With r2SCAN with spin–orbit coupling, we obtain for intermetallic CoNi$_{2}$ in C2/m, no. 12 a magnetic hardness parameter of 0.32, a theoretical limit of the magnetic energy product (BH)_max of 188 kJ/m³ and a spin magnetisation of 1.21 T. With r2SCAN with spin–orbit coupling, we obtain for intermetallic Co$_{2}$Ni in Pnma, no. 62 a magnetic hardness parameter of 0.36, a theoretical limit of the magnetic energy product (BH)_max of 391 kJ/m³ and a spin magnetisation of 1.59 T.